GGA-PBEsol predicts that ordered Cd0.5Mg0.5S0.5Se0.5 (#156) has a cell volume (12 atoms) of 304.3 Å³. r²SCAN+rVV10 gives ordered Hf0.75Zr0.25S1.5Se0.5 (#12) a unit-cell volume (24 atoms) of 556.8 Å³. r²SCAN predicts that Ti2CO (#123) has a unit-cell volume of 39.59 Å³, a number of formula units Z of 1 and a volume per atom of 9.898 Å³. PET-OMat-S (machine-learned potential) gives δ′-NbN (P63/mmc) a volume of the conventional unit cell of 43.73 Å³, a number of formula units Z of 2 and a volume per atom of 10.93 Å³.